Simulation summary

When the 119Sn Mössbauer spectrum of C2H4O6P2Sn2 (P21/c) is calculated with r²SCAN+rVV10, the isomer shift against CaSnO3 or SnO2 (Sn) is 3.28 mm/s, the quadrupole splitting (Sn) is 2.07 mm/s, the field gradient Vzz (Sn) is -24.9 ×10²¹ V/m² and the field gradient's asymmetry (Sn) is 0.20.

When 119Sn Mössbauer spectroscopy of LaTi2Sn (Cmcm, no. 63) is calculated with r²SCAN, the isomer shift against CaSnO3 or SnO2 (Sn) is 1.82 mm/s, the quadrupole splitting (Sn) is -0.48 mm/s, the field gradient Vzz (Sn) is 5.76 ×10²¹ V/m² and the field gradient's asymmetry (Sn) is 0.07.

When 119Sn Mössbauer spectroscopy of SrSnBr4 (C2/m, no. 12) is calculated with r²SCAN+rVV10, the isomer shift against CaSnO3 or SnO2 (Sn) is 4.25 mm/s, the quadrupole splitting (Sn) is -0.22 mm/s, the field gradient Vzz (Sn) is 2.64 ×10²¹ V/m² and the field gradient's asymmetry (Sn) is 0.30.

When 119Sn Mössbauer spectroscopy of Hf5Sn3Ge (P63/mcm, no. 193) is calculated with r²SCAN, the isomer shift against CaSnO3 or SnO2 (Sn) is 1.62 mm/s, the quadrupole splitting (Sn) is 0.77 mm/s, the field gradient Vzz (Sn) is -8.31 ×10²¹ V/m² and the field gradient's asymmetry (Sn) is 0.89.

When 119Sn Mössbauer spectroscopy of TaFe4Sn (F-43m, no. 216) is calculated with r²SCAN, the isomer shift against CaSnO3 or SnO2 (Sn) is 1.19 mm/s and the quadrupole splitting (Sn) is 0.00 mm/s.

When 119Sn Mössbauer spectroscopy of SnF4 (Ccce, no. 68) is calculated with r²SCAN+rVV10, the isomer shift against CaSnO3 or SnO2 (Sn) is -0.38 mm/s, the quadrupole splitting (Sn) is -0.62 mm/s, the field gradient Vzz (Sn) is 7.34 ×10²¹ V/m² and the field gradient's asymmetry (Sn) is 0.39.